DFT results

formula  functional  remark  result
Cu (111)–Ta2O5 (110) interface  r2SCAN+rVV10 with HSE06 band edges  -  n-type barrier height 1.83 eV
a-Ga0.9In0.1O1.5/4H-SiC interface  r2SCAN with hybrid band edges  a learned potential made the glass; this method failed a lab check: barrier for electrons  Ec(insulator) - Ec(semiconductor) -1.228 eV
Ti2AlC/InAlP2 (110) metal-semiconductor junction  r2SCAN with HSE06 band edges  this method failed a lab check: a barrier's change between two contacts on one III–V crystal; this method failed a lab check: a barrier's change between two nitrides or other such compounds on Si or Ge  n-type barrier height 0.936 eV; p-type barrier height 1.30 eV
Os (0001) on SiC2N4 (111)  r2SCAN+rVV10 with HSE06 band edges  this method failed a lab check: a barrier's change between two metals on one substrate  n-type barrier height 2.77 eV; p-type barrier height 2.80 eV
Al (111) on Y6WO12 (10-11)  r2SCAN+rVV10 with HSE06 band edges  this method failed a lab check: a barrier's change between two metals on one substrate  n-type barrier height 0.272 eV; p-type barrier height 4.15 eV
Fm-3m TiN(100) on P-3m1 Ge2As2Te5(0001)  r2SCAN+rVV10 with HSE06 band edges  this method failed a lab check: a barrier's change between two metals on one substrate  n-type barrier height -0.121 eV; p-type barrier height 0.572 eV
Au3In/Ge (001) metal-semiconductor junction  r2SCAN with HSE06 band edges  this method failed its lab check  n-type barrier height 0.67 eV; p-type barrier height -0.02 eV
Ti2AlN (0001) on ScAl3C3 (0001)  r2SCAN+rVV10 with HSE06 band edges  this method failed a lab check: a barrier's change between two metals on one substrate  n-type barrier height 0.944 eV; p-type barrier height -0.214 eV
Mo2C (010) on TiO2 (101) [I4_1/amd]  r2SCAN+rVV10 with HSE06 band edges  this method failed a lab check: a barrier's change between two metals on one substrate  n-type barrier height 0.216 eV; p-type barrier height 3.38 eV
LaS/GaN (0001) metal-semiconductor junction  r2SCAN with HSE06 band edges  this method failed its lab check  n-type barrier height 0.06 eV; p-type barrier height 3.10 eV
Pmmn Cu3Al(001) on R-3 ZnGeO3(0001)  r2SCAN+rVV10 with HSE06 band edges  this method failed a lab check: a barrier's change between two metals on one substrate  n-type barrier height 0.44 eV; p-type barrier height 4.02 eV
V3Si on CdS(0001)  r2SCAN with HSE06 band edges  this method failed a lab check: a barrier's change between two contacts on one III–V crystal; this method failed a lab check: a barrier's change between two nitrides or other such compounds on Si or Ge  n-type barrier height -0.328 eV; p-type barrier height 2.49 eV
YGa/diamond (110) metal-semiconductor junction  r2SCAN with HSE06 band edges  this method failed its lab check  n-type barrier height 4.44 eV; p-type barrier height 0.86 eV
Au3Cu on 3C-SiC(001)  r2SCAN with HSE06 band edges  this method failed its lab check  n-type barrier height 0.26 eV; p-type barrier height 1.97 eV
HfSi/AlSb (001) metal-semiconductor junction  r2SCAN with HSE06 band edges  this method failed a lab check: a barrier's change between two contacts on one III–V crystal; this method failed a lab check: a barrier's change between two nitrides or other such compounds on Si or Ge  n-type barrier height 1.06 eV; p-type barrier height 0.508 eV
Ti3AlC (110) on rhombohedral Al2O3 (0001)  r2SCAN+rVV10 with HSE06 band edges  this method failed a lab check: a barrier's change between two metals on one substrate  n-type barrier height 3.00 eV; p-type barrier height 5.20 eV